DFT results

When SrGe2O5 in Cmce is calculated with r2SCAN meta-GGA, the shear modulus μ is 66.5 GPa, the modulus of elasticity is 169 GPa, the ν is 0.27, the ρ is 5.68 g/cm3, the bulk modulus of elasticity is 118 GPa and the universal anisotropy index A^U is 1.3.

When Fe2Si4O11 in P-1 is calculated with r2SCAN+U+rVV10, the shear modulus μ is 33 GPa and the modulus of elasticity is 84 GPa.